DFT-r2SCAN gives Mg8Au2Al in Imm2 an Au 5d projected DOS at the Fermi level (states/eV per Au atom) of 0.025 and an Al 3p projected DOS at the Fermi level (states/eV per Al atom) of 0.54.